Computed values

compound; symmetry; theory; result
CaAu2Al3; C2/m; r2SCAN; "conventional cell volume 487.2 Å³; number of atoms in the cell 24"
Rb4Cs2O; I41/acd, tetragonal; r2SCAN; conventional cell volume (56 atoms) 3854 Å³
m-ZrO2; -; MACE-MPA-0 (machine-learned potential); conventional cell volume (Z = 4) 147.7 Å³
TiPbLa2O6; R-3, rhombohedral; HSE06; conventional cell volume (hexagonal axes, Z = 3) 449.0 Å³